First-principles data

r2SCAN run on Ba3LaInO6 (space group R-3c, no. 167) finished: hole effective mass mh* in the (001) plane = 9.0 mₑ, c-axis hole mass mh,c = 1.4 mₑ